Computed values

At the r²SCAN level, orthorhombic GaTiV<sub>2</sub> (Ama2, orthorhombic) shows a net moment of 0.00 μB per atom.
According to MS2, trigonal CrGaRu (P3m1, trigonal) has a net moment of 0.86 μB per atom.
According to r²SCAN+U+rVV10, monoclinic I<sub>2</sub>NiTe (P2<sub>1</sub>/m, monoclinic) has a net moment of 0.00 μB per atom.
At the r²SCAN+U level, trigonal Cl<sub>6</sub>PuTlV (P-31c, trigonal) shows a net moment of 0.00 μB per atom.
According to r²SCAN+rVV10, tetragonal KLiS<sub>2</sub>Zn (I-4m2, tetragonal) has a net moment of 0.00 μB per atom.
According to r²SCAN+U, monoclinic Li<sub>2</sub>MnNiO<sub>8</sub>P<sub>2</sub> (P2<sub>1</sub>/m, monoclinic) has a net moment of 0.00 μB per atom.
At the r²SCAN+rVV10 level, CuHg2AlTe4 (Pmn21) shows a net moment of 0.00 μB per atom.
According to r²SCAN, monoclinic Ag<sub>2</sub>CoSc<sub>8</sub> (Cm, monoclinic) has a net moment of 0.09 μB per atom.